Within r2SCAN shifted to the HSE06 gap, Ba2Nb2TeO10 (Pbca) is found to have a refractive index n along [100] at λ = 589 nm of 2.01, a refractive index at 589 nm for light polarized along b of 2.01 and a real part of the refractive index for E ∥ c at 589 nm of 1.96. Within r2SCAN, CaMnOsP2 (I-4m2) is found to have an average volume per atom of 15.8 A^3/atom. a-Hf0.9P0.1O2.05 on top of 3C-SiC was studied in r2SCAN (remark: a learned potential made the glass; this method failed its lab check), where its dielectric layer mass density equals 7.890 g/cm^3 and its optical dielectric constant of the insulator equals 3.759. Sr2Au4Ge3Sb (P-4m2) was studied in r2SCAN, where its enthalpy of formation equals -0.52 eV atom⁻¹. Within r2SCAN, CaAgPdF6 (C2/c) is found to have a shear modulus of 13.2 GPa, a tensile modulus of 35.8 GPa, a Poisson's ratio ν of 0.36, a density of 4.51 g/cm^3, a bulk modulus B of 33.1 GPa and a universal elastic anisotropy index of 1.6. Ta4V3C7 (R-3m) was studied in PBEsol, where its compression modulus equals 329 GPa. C6H8N8O8 (C2/m) was studied in HSE06+D3, where its d_min(N–first shell) equals 1.016 Å and its maximum first-shell bond length around nitrogen equals 1.409 Å. BiMgIrO6 (P-31c) (T/K = 300) was studied in r2SCAN, where its lattice contribution to the thermal conductivity along a within one grain of size 100 nm equals 4.4 W m-1 K-1, its intragrain lattice thermal conductivity along b for a grain size of 100 nm equals 4.4 W m-1 K-1 and its phonon thermal conductivity in the c direction inside one 100 nm grain equals 2.0 W m-1 K-1. ordered In0.5Ga0.5Bi (C2/m) (under biaxial strain of +0.8% in the (001) plane) was studied in r2SCAN, where its maximum first-shell bond length around indium equals 3.876 Å and its out-of-plane strain ε⊥ for the (001) orientation equals -0.695 %. Within r2SCAN+rVV10, K5PPo (P4/mmm) is found to have a convex hull distance ΔE_hull of 0.0 meV atom⁻¹, a cohesive energy (E_coh) of 2.19 eV atom⁻¹, a density of 2.75 g/cm^3 and a formation energy with SOC of -0.644 eV atom⁻¹. Within r2SCAN+rVV10, LiTl2CuSe4 (I-4) (T/K = 300) is found to have an upper cut-off frequency enclosing 50% of the integrated spectral thermal conductivity κ(ω) of 21 cm⁻¹ and an upper cut-off frequency enclosing 90% of the integrated spectral thermal conductivity κ(ω) of 53 cm⁻¹. Rb3Bi2Br3Cl6 (P321) was studied in HSE06, where its computed direct band gap equals 3.70 eV, its computed SOC-corrected band gap equals 2.53 eV and its computed smallest direct gap including spin–orbit coupling (SOC) equals 2.71 eV. Within r2SCAN+rVV10 with HSE06 band edges, MgPd (100)/BaMoO4 (001) (remark: this method failed a lab check: a barrier's change between two metals on one substrate) is found to have a Schottky barrier to the conduction band of 0.45 eV and a Schottky barrier to the valence band of 5.08 eV. Within r2SCAN, Ca5Ga2Al (I4/mcm) is found to have an Al quadrupolar coupling magnitude of 1.61 MHz and a highest zero-field quadrupole resonance frequency of the Al nuclei of 0.483 MHz. LaPd4Pt (Cmmm) was studied in r2SCAN-L (remark: doubtful: it includes the strain energy of another functional's geometry), where its enthalpy of formation equals -0.63 eV atom⁻¹. Cu3ZnFe8O16 (P1) was studied in r2SCAN+U, where its density equals 5.33 g/cm^3 and its energy above the lowest-energy combination of other phases equals 50 meV atom⁻¹.